[an index that was given by hand] FeIr6Ga5 in Immm, gap: HSE06 (remark: with an index that was given by hand): mask-induced best-focus difference between two pitches = 11.1 nm, thickness for OD 3 at 193 nm = 46 nm, contrast for dense lines and spaces on the mask = 92.0 %, index of refraction of the film at 193 nm = 1.27, imaginary part of the film's refractive index at 193 nm = 2.37